First-principles data

Task: estimate the r²SCAN+U result for tetragonal FePtSnO$_6$ [P4$_2$nm].
Answer: worst-axis ρ$_{0λ}$ 248 ×10⁻¹⁶ Ω m²

Task: estimate the r²SCAN result for tetragonal Ru$_2$TiGa [P4/mmm].
Answer: worst-axis ρ$_{0λ}$ 12.2 ×10⁻¹⁶ Ω m²

Q: What does r²SCAN give for orthorhombic V$_4$Mn$_3$Ga [Pmmm]?
A: The worst-axis ρ$_{0λ}$ is 19.7 ×10⁻¹⁶ Ω m² and the current spin polarization is -55 %.

Task: estimate the r²SCAN result for Sr5Ga5Si [P-6m2].
Answer: worst-axis ρ$_{0λ}$ 49.9 ×10⁻¹⁶ Ω m²

Task: estimate the r²SCAN result for Y3Rh2Au [P4/mmm].
Answer: worst-axis ρ$_{0λ}$ 12.7 ×10⁻¹⁶ Ω m²

Task: estimate the r²SCAN result for orthorhombic CaCd$_4$ [Immm].
Answer: worst-axis ρ$_{0λ}$ 20.1 ×10⁻¹⁶ Ω m²

Q: What does r²SCAN give for orthorhombic RhPt$_6$Ge [Fmmm]?
A: The worst-axis ρ$_{0λ}$ is 13.6 ×10⁻¹⁶ Ω m².

Task: estimate the r²SCAN result for tetragonal NdPt$_3$B [P4mm].
Answer: worst-axis ρ$_{0λ}$ 31.3 ×10⁻¹⁶ Ω m²